r²SCAN run on SrSeO4 (space group I41/a, no. 88) finished: magnetic moment per formula unit = 0.00 μB